DFT results

Q: What does r²SCAN+rVV10 give for W(110) bonded to orthorhombic perovskite-structured YAlO3(001) (remark: this method failed a lab check: a work of adhesion's change between two substrates)?
A: The work of separation W_sep is 1.95 J m⁻², the adhesion work (no more than twice the surface energy of the metal) is 1.95 J m⁻² and the equilibrium contact angle is 120 °.

Q: What does r²SCAN+rVV10 give for LiAgAt2 (P3m1)?
A: The electron DOS effective mass is 0.17 m₀, the effective density of states in the conduction band at 300 K is 1.8e+18 per cm³, the energy offset of the second conduction band from the first is 2.05 eV, the m_h is 1.0 m₀, the density of states effective mass of holes is 2.0 m₀ and the effective density of states at the valence band edge at 300 K is 7.2e+19 per cm³.